First-principles data

When RuPdTl2Cl6 (Fm-3m) is calculated with r2SCAN+rVV10, the density is 5.83 g/cm³, the cohesive energy is 3.23 eV/atom and the states at Fermi level is 0.557 per eV per atom.